Calculated properties

Crystal; Symmetry; Theory; Unit cell volume (Z = 2) [Å³]; Volume per atom [Å³]
Li6YLuAs4; C2/m; r²SCAN+D3(BJ); 400.3; 16.68